Simulation summary

r2SCAN meta-GGA run on Rb5Cl4I [I4/mmm] finished: cell volume = 790.1 Å³, number of atoms in the cell = 20, volume per atom = 39.50 Å³
GGA-PBEsol run on W4Cu [I4/m] finished: unit cell volume = 150.3 Å³, number of formula units Z = 2
GGA-PBEsol run on LaNbSe4 [C2/c] finished: unit cell volume = 616.8 Å³, number of atoms in the cell = 24, volume per atom = 25.70 Å³
r2SCAN meta-GGA run on SrFe4Sn6 [Fmm2] finished: unit cell volume (44 atoms) = 944.2 Å³, volume per atom = 21.46 Å³
r2SCAN meta-GGA run on LiMgPdSn [F-43m] finished: unit cell volume = 270.9 Å³, number of formula units Z = 4, volume per atom = 16.93 Å³
SCAN+rVV10 run on Ir4As4Se3S [R3] finished: unit cell volume (hexagonal axes) = 609.6 Å³, number of formula units Z = 3
HSE06 hybrid DFT run on ZnHgS2 [Pmn21] finished: unit-cell volume (8 atoms) = 191.5 Å³, volume per atom = 23.93 Å³
GGA-PBEsol run on PdCuIn4 [I422] finished: volume of the unit cell = 233.6 Å³, number of formula units Z = 2, volume per atom = 19.47 Å³